{"compound": "FeRhTe", "space_group": "F-43m", "method": "r²SCAN", "largest atom-resolved magnetic moment [Bohr magnetons]": 3.44, "μ_0M_s [T]": 0.00, "ferromagnetic stabilization energy relative to the lowest competing magnetic order [meV per magnetic atom]": -53}